Calculated properties

Crystal	Symmetry	Functional	Dominant Raman mode frequency [cm^-1]	Percentage of the total Raman spectral area in the strongest line	Absolute Raman scattering efficiency of the strongest line [×10⁻⁹ per cm per sr]	Raman efficiency summed over all modes [×10⁻⁹ per cm per sr]	Directionally averaged high-frequency permittivity
orthorhombic Ca3Sn2O7	Cmc21	r²SCAN	609	29	62	210	3.74
monoclinic SrCaLaSbO6	Pc	r²SCAN	684	23	73	320	3.81
cubic La3Au3Sb4	I-43d	r2SCAN+rVV10 and r2SCAN	135	30	40000	140000	22.52
2H-AgInO2	P63/mmc	r²SCAN	612	78	45	58	5.08
Sr3Sc(BO3)3	R-3	r²SCAN	324	22	29	130	3.15
CaAu2O4	I41/a	r²SCAN	499	70	1800	2600	6.12
trigonal Ba2(BO3)Br	P-3m1	r²SCAN	100	20	36	180	3.08
rhombohedral SrLaPSe	R3m	r2SCAN+rVV10 and r2SCAN	169	50	1100	2100	7.36